First-principles data

Compound & Space group & System & Theory & Result \\
\hline
Cu2CdGeTe2S2 & Fmm2 & - & HSE06 & calculated least direct gap 0.80 eV; calculated band gap with spin-orbit coupling 0.72 eV \\
TiCoPtAl & P4222 & - & EAM (force field) & lowest optical phonon at the zone centre (negative if imaginary) -61.44 cm⁻¹ \\
AlGaAsSb & Pmm2, no. 25 & -0.5% biaxial strain in the (001) plane & HSE06 & calculated band gap 0.83 eV \\
Ba2LaNbO6 & C2/m & neutral O vacancy, site 4i at 0.27 0 0.2, O-rich & r2SCAN & defect formation energy 6.65 eV \\